r2SCAN predicts that monoclinic In4GaP2Sb3 [#5] has a unit cell volume of 479.6 Å³ and a number of formula units Z of 2. r2SCAN predicts that monoclinic ordered Mg0.4Cd0.4Hg0.2Se0.2Te0.8 [#5] has a cell volume (20 atoms) of 662.8 Å³. PBEsol predicts that hexagonal Mn3Co [#194] has a unit cell volume (8 atoms) of 81.19 Å³. optPBE-vdW gives hexagonal YRu3AlSn [#187] a unit cell volume (6 atoms) of 111.7 Å³. r2SCAN predicts that orthorhombic KGe2N3 [#36] has a unit cell volume of 313.2 Å³, a number of atoms in the cell of 24 and a volume per atom of 13.05 Å³. r²SCAN+SOC gives rhombohedral Rb4CdP2 [#166] a conventional cell volume (hexagonal axes) of 852.5 Å³ and a number of atoms in the cell of 21. MACE-MPA-0 (machine-learned potential) predicts that tetragonal Ti4TaAg3Al2 [#99] has a cell volume V of 169.1 Å³ and a number of atoms in the cell of 10. HSE12 predicts that orthorhombic ordered Sn0.1Si0.9 [#44] has a unit cell volume (20 atoms) of 424.5 Å³.